Calculated properties

| compound | space group | method | remark | E_f [eV atom⁻¹] |
|---|---|---|---|---|
| LaFeCoC2 | I-4m2, #119 | r2SCAN | - | -0.13 |
| NbMoPt6 | P-6m2 | r2SCAN | - | -0.48 |
| Hf4TiSSe9 | P3m1, #156 | vdW-DF3-opt1 | - | -1.34 |
| SbSe2 | C2/m, #12 | r²SCAN+rVV10 | - | -0.24 |
| molybdenum(III) metaphosphate (MoP3O9) | Cc, #9 | r²SCAN+U | - | -2.37 |
| LaSnSb | Cmcm | r²SCAN+rVV10 | - | -0.88 |
| In4N2PAs | R3m, #160 | LDA | doubtful: it includes the strain energy of another functional's geometry | -0.07 |
| CsTbSnI6 | P312, #149 | r²SCAN+rVV10 | - | -1.27 |